Calculated properties

Crystal; Symmetry; System; Theory; Remark; γel [mJ/(mol K²)]
Ta5Fe; P4/mmm, No. 123; (1 0 1)-oriented surface, d_slab = 12.1 Å; PBEsol+DMFT; -; 17.574
CoCu4In; F-43m; -; PBEsol+DMFT; not the ground state; 32.088
Zr6FeBi2; P-62m, No. 189; -; PBEsol+DMFT; -; 24.723
Ti3InO; Cmcm, No. 63; external pressure of 3 GPa; PBEsol+DMFT; -; 9.470
Sc4RuCo2Zn; R-3m, No. 166; -; PBEsol+DMFT; -; 15.336
CoRuPt2Ni3; Imm2; -; PBEsol+DMFT; -; 67.865
TaV2CN2; Cm, No. 8; same cell size and shape as TaNb2CN2; PBEsol+DMFT; -; 16.182
Ti3Zr; Cmmm, No. 65; same cell size and shape as Sc3Zr; PBEsol+DMFT; -; 29.760